Simulation summary

Within PBE, Hg6ZnSeTe6 (R3m) (+2% biaxial strain in the (0001) plane, other dimensions held) is found to have a mean nearest-neighbour distance of 2.833 Å, a distance from tellurium to the closest atom in its first coordination shell of 2.698 Å and a d_max from Te to its first coordination shell of 2.909 Å.

Ba2Au3Ge5 (P4mm) was studied in r2SCAN, where its magnetization M equals 0.00 μB per atom.

Within r2SCAN+rVV10, Cs2PaCl6 (#225) (remark: the magnetic order is undecided) is found to have a site magnetic moment (max.) of 0.92 Bohr magnetons, a saturation magnetization of 0.04 T and an energy by which FM order is favored over the best competing order of 0.0 meV per magnetic atom.

SnP2S6 (#5) was studied in r2SCAN+rVV10, where its static k value equals 7.9.

HfTaN2 (#187) was studied in r2SCAN, where its electronic density of states near the Fermi level (within about 0.2 eV) equals 0.316 states/eV per atom, its average band velocity magnitude at EF equals 4.981 10⁵ m/s, its unscreened plasma energy averaged over polarisation directions equals 4.472 eV, its basal-plane Drude plasma energy ħω_p equals 3.655 eV, its Drude plasma energy ħω_p along the c axis equals 5.769 eV and its direction-averaged ρλ equals 13.46 10⁻¹⁶ Ω m².

Cs3SbO3 (#198) was studied in r2SCAN+rVV10, where its calculated bandgap energy equals 3.55 eV.

K2NaRhF6 (#225) was studied in PBEsol, where its conduction-band effective mass equals 1.80 m_e.

Ca3P3N7 (P2/c) was studied in r2SCAN, where its ΔEf equals -1.16 eV atom⁻¹.